## BiInY2 in Cmcm, #63
r²SCAN+rVV10 results
theoretical band gap with spin-orbit coupling: 0.00 eV

## SnPdCe in Pnma, #62
DFT-r2SCAN results
theoretical band gap with spin-orbit coupling: 0.00 eV

## Ba8SrB6N12 in Pm-3m
DFT-HSE06 results
theoretical band gap with spin-orbit coupling: 3.15 eV

## Ga5PtIr4 in P4/mmm, #123
DFT-r2SCAN results
theoretical band gap with spin-orbit coupling: 0.00 eV

## Ir3Rh4Co2 in C2/m, #12
DFT-r2SCAN results
theoretical band gap with spin-orbit coupling: 0.00 eV

## MnCr5Ta6 in Immm, #71
DFT-r2SCAN results
theoretical band gap with spin-orbit coupling: 0.00 eV

## MoNp3K4O12 in C2/m, #12
r²SCAN+U results
theoretical band gap with spin-orbit coupling: 1.00 eV

## AgPt3Ca2Ge4 in P-4m2, #115
DFT-r2SCAN results
theoretical band gap with spin-orbit coupling: 0.00 eV